First-principles data

According to PBEsol, Ba2OsBiO6 (#148) (at 3 gigapascals) (remark: not the ground state) has a lowest Γ-point phonon frequency excluding acoustic modes (imaginary reported as negative) of 45.75 1/cm.

According to r2SCAN with spin–orbit coupling, C14H4N2O8Zn2 (P42/mnm) has a spin-splitting energy ΔE (VB) of 0.00 meV, a valence-band spin-splitting constant of 0.00 eV Å, a CB spin splitting of 0.00 meV and a spin-splitting coefficient α_CB of 0.00 eV Å.

According to HSE06, Tb7RhI12 (#148) has a ρ of 5.82 g/cm3 and an energy above the lowest-energy combination of other phases of -3 meV atom⁻¹.

According to BEEF-vdW, HfGa3 (#69) has a calculated E_gap of 0.00 eV.

According to r2SCAN, Nb2V3Mo (R-3m) (-1% biaxial strain in the (0001) plane) has a total energy per atom referenced to zero strain of 2.871 meV atom⁻¹ and an average in-plane stress (tensile positive) of -2.914 GPa.

At the r2SCAN+rVV10 level, Rb2ZnGeSe4 (#121) shows a slope of E_g versus pressure of -53.5 meV/GPa, a calculated derivative of the band gap with respect to ln V of 1.43 eV, a calculated direct-gap volume deformation potential a_V of 0.37 eV and a bulk modulus of 26.8 GPa.

According to r2SCAN, Ti5ON4 (#194) has a heat of formation of -2.08 eV/atom.

At the r2SCAN+rVV10 level, KLaSi(CN2)4 (P21212) shows a modulus of rigidity of 19 GPa and an E-modulus of 50 GPa.